Simulation summary

crystal	space group	method	result
Ba3ZrTi2O9	P4mm	CHGNet 0.3.0 (machine-learned potential)	volume of the conventional unit cell 210.1 Å³; number of formula units Z 1; volume per atom 14.00 Å³
orthorhombic Cd2HgS3	Cmc21, #36	r2SCAN+rVV10	volume of the conventional unit cell 605.5 Å³; number of formula units Z 4
tetragonal Pd2HfSr	P4/mmm, #123	DFT-r2SCAN	volume of the conventional unit cell 86.76 Å³; number of formula units Z 1
tetragonal Mn6VNb	P4/mmm, #123	DFT-r2SCAN	volume of the conventional unit cell (Z = 1) 118.0 Å³
tetragonal ScCo2Si2	I4/mmm, #139	DFT-PBEsol	volume of the conventional unit cell (Z = 2) 132.2 Å³
trigonal Cr3NbTa2N6	P31m, #157	DFT-r2SCAN	volume of the conventional unit cell (12 atoms) 143.2 Å³
MgAg2SiTe4	I-4	DFT-HSE06	volume of the conventional unit cell (16 atoms) 501.6 Å³
tetragonal niobium phosphide (NbP)	I41md, #109	DFT-PBEsol	volume of the conventional unit cell 124.3 Å³; number of atoms in the cell 8
TaWZr2C4	P2/m	DFT-PBEsol	volume of the conventional unit cell (8 atoms) 91.95 Å³
monoclinic Sn7O8	P21/c, #14	DFT-r2SCAN	volume of the conventional unit cell 536.1 Å³; number of formula units Z 2
Hf2ZnGa	Fm-3m	DFT-PBEsol	volume of the conventional unit cell 280.7 Å³; number of formula units Z 4
cubic Al2La6CO	Fm-3m, #225	DFT-r2SCAN	volume of the conventional unit cell 1080 Å³; number of atoms in the cell 40
olivine-type Mg2SiS4	Pnma, #62	r2SCAN+rVV10	volume of the conventional unit cell 554.1 Å³; number of atoms in the cell 28
tetragonal Be2BaN2	I4/mcm, #140	DFT-r2SCAN	volume of the conventional unit cell (Z = 4) 268.7 Å³; volume per atom 13.44 Å³
orthorhombic Rb2Cs2TeHI	Imm2, #44	DFT-HSE06	volume of the conventional unit cell (Z = 2) 633.6 Å³; volume per atom 45.26 Å³
tetragonal AlAu2BO4	I-4, #82	DFT-r2SCAN	volume of the conventional unit cell (Z = 2) 177.7 Å³
rhombohedral Cr9W4	R-3m, #166	DFT-PBEsol	volume of the conventional unit cell (hexagonal axes, Z = 3) 494.8 Å³
hexagonal Al6MnSi2	P-62m, #189	DFT-r2SCAN	volume of the conventional unit cell (9 atoms) 138.7 Å³; volume per atom 15.41 Å³
MnGe2Se4	Cc	DFT-r2SCAN	volume of the conventional unit cell (Z = 4) 755.4 Å³
orthorhombic Bi2GaAlO8	Immm, #71	DFT-PBEsol	volume of the conventional unit cell 277.6 Å³; number of formula units Z 2
monoclinic Li4Si2TeSe4S	Cm, #8	WC	volume of the conventional unit cell 560.9 Å³; number of formula units Z 2; volume per atom 23.37 Å³
orthorhombic Cr3Li7O10	Fddd, #70	DFT-r2SCAN	volume of the conventional unit cell (Z = 8) 1323 Å³
αII-vanadium oxyphosphate	-	r2SCAN+D4	volume of the conventional unit cell (Z = 2) 155.1 Å³
orthorhombic Pu2MnCuO8	Cmmm, #65	r2SCAN+U	volume of the conventional unit cell 289.0 Å³; number of atoms in the cell 24